Calculated properties

ZrTaFe2 [#123] | r2SCAN | energy above hull (E_hull) 116 meV/atom | atomisation energy per atom 5.78 eV per atom | N(E_F) 0.67 per eV per atom | unrenormalized Sommerfeld coefficient γ_0 6.36 mJ/(mol K²) | ρ 10.48 g/cm3 | ΔE_f with SOC -0.044 eV per atom
NbVMo2 [#225] | PBEsol+DMFT | Sommerfeld coefficient 6.440 mJ/(mol K²)
Sr3V2H2O5 [#71] | r2SCAN | vibrational entropy at 50 K 12 J/(mol K) | vibrational entropy at 100 K 55 J/(mol K) | vibrational entropy at 200 K 151 J/(mol K) | vibrational entropy at 298 K 230 J/(mol K) | vibrational entropy at 600 K 403 J/(mol K) | vibrational entropy at 1000 K 545 J/(mol K)
Ba2ScAsO6 [Fm-3m] | r2SCAN | vibrational entropy at 50 K 11 J/(mol K) | vibrational entropy at 100 K 46 J/(mol K) | vibrational entropy at 200 K 130 J/(mol K) | vibrational entropy at 298 K 203 J/(mol K) | vibrational entropy at 600 K 357 J/(mol K) | vibrational entropy at 1000 K 479 J/(mol K)
NiCuTe [F-43m], -1% biaxial strain in the (001) plane | PBEsol+DMFT | Sommerfeld coefficient 4.359 mJ/(mol K²)
CaMnIn4S8 [#160] | r2SCAN | energy above hull (E_hull) 65 meV/atom | atomisation energy per atom 3.76 eV per atom | N(E_F) 0.007 per eV per atom | unrenormalized Sommerfeld coefficient γ_0 0.25 mJ/(mol K²) | ρ 4.08 g/cm3
Sr3CaAl8 [#156] | r2SCAN | energy above hull (E_hull) 38 meV/atom | atomisation energy per atom 3.29 eV per atom | N(E_F) 0.48 per eV per atom | unrenormalized Sommerfeld coefficient γ_0 13.4 mJ/(mol K²) | ρ 3.11 g/cm3
Pt7Cu4 [#1] | r2SCAN | energy above hull (E_hull) 50 meV/atom | atomisation energy per atom 5.14 eV per atom | N(E_F) 1.00 per eV per atom | unrenormalized Sommerfeld coefficient γ_0 25.9 mJ/(mol K²) | ρ 17.36 g/cm3 | ΔE_f with SOC -0.105 eV per atom